AgAu2TeSe3I (Cm), -1.5% uniaxial strain along [001]
functional: PET-OMAD-S (machine-learned potential)
V/N: 26.9 Å³/atom

CaAu₂Sn (#194)
functional: HSE06
calculated energy band gap: 0.00 eV

CoTe2 (Pa-3), double counting: fixed, bands: r2scan, kelvin: 600
functional: r2SCAN+DMFT at 600 K with a fixed double counting
magnetic-ion contribution to the states at the poorer edge of the DMFT gap (0 if there is no gap or a wide band sets it): 0.00 %

amorphous CoFeY (atomic ratio Co:Fe:Y = 59:28:13)
functional: r²SCAN
remark: a learned potential made the glass
ρ: 7.540 g cm⁻³
energy of formation: 0.020 eV atom⁻¹